LAK gives Si4VW in #12 a unit cell volume of 157.3 Å³ and a number of formula units Z of 2.
DFT (r2SCAN) predicts that BW4Y in #59 has a cell volume (48 atoms) of 788.6 Å³.
mBEEF predicts that γ-MoC in P-6m2 has a conventional cell volume of 20.39 Å³ and a number of atoms in the cell of 2.
DFT (PBEsol) gives Ag2RaSiTe4 in #23 a cell volume of 508.0 Å³ and a number of atoms in the cell of 16.
hybrid DFT (HSE06) gives TiNi4Zn2Ge in P4/mmm a unit cell volume of 97.32 Å³ and a number of formula units Z of 1.
PET-OMAD-S+D3(BJ) (machine-learned potential) gives 1T-SSeSn a volume of the conventional unit cell (3 atoms) of 66.91 Å³ and a volume per atom of 22.30 Å³.
DFT (r2SCAN) gives Li2Mg3SnP4 in P-3m1 a cell volume (20 atoms) of 406.6 Å³.
DFT (r2SCAN) predicts that CuIr5Ti6 in #71 has a volume of the unit cell of 354.0 Å³, a number of formula units Z of 2 and a volume per atom of 14.75 Å³.
PET-OMAD-S+D3(BJ) (machine-learned potential) predicts that elemental selenium in #152 has a conventional cell volume of 67.21 Å³, a number of atoms in the cell of 3 and a volume per atom of 22.40 Å³.
SevenNet-l3i5 (machine-learned potential) gives AlN4Sc3 in #221 a unit-cell volume of 87.45 Å³ and a number of formula units Z of 1.
HSEsol gives AuKTe in #63 a conventional cell volume of 417.1 Å³ and a number of formula units Z of 4.
DFT (PBEsol) predicts that Ag4Au5 in #139 has a unit-cell volume of 302.4 Å³ and a number of formula units Z of 2.
DFT (r2SCAN) predicts that B4HfNb in #191 has a volume of the unit cell of 57.23 Å³ and a number of formula units Z of 1.
DFT (r2SCAN) predicts that CuO8Pu2Zn in #65 has a unit cell volume of 291.1 Å³, a number of formula units Z of 2 and a volume per atom of 12.13 Å³.
r2SCAN+U predicts that NiO9Os2Sr3 in #164 has a volume of the unit cell of 184.2 Å³, a number of formula units Z of 1 and a volume per atom of 12.28 Å³.
PET-OMat-S (machine-learned potential) gives Sc2RuCd2 in I4/mmm a unit cell volume (Z = 2) of 201.7 Å³.
PET-OMat-S (machine-learned potential) predicts that ZrRu3 in Pm-3m has a volume of the unit cell (4 atoms) of 62.20 Å³.
r2SCAN+rVV10 predicts that I2LaLi in #194 has a unit-cell volume (8 atoms) of 239.3 Å³ and a volume per atom of 29.91 Å³.
DFT (PBE) predicts that LaO6SbTi in #149 has a volume of the unit cell (9 atoms) of 125.5 Å³.
r2SCAN+rVV10 gives Be3F2O2 in #115 a unit cell volume of 55.02 Å³ and a number of formula units Z of 1.
DFT (PBE) predicts that Mg3HgS2Se2 in Cm has a volume of the unit cell of 412.6 Å³, a number of formula units Z of 2 and a volume per atom of 25.79 Å³.
DFT (PBEsol) predicts that CuHfRhSi2 in #119 has a conventional cell volume of 143.4 Å³, a number of atoms in the cell of 10 and a volume per atom of 14.34 Å³.
DFT (r2SCAN) predicts that Ge2Si4Ti2W in #12 has a volume of the unit cell of 260.7 Å³ and a number of atoms in the cell of 18.
MACE-MPA-0 (machine-learned potential) predicts that Ag6NbS8Ta in #115 has a unit cell volume of 469.3 Å³ and a number of formula units Z of 1.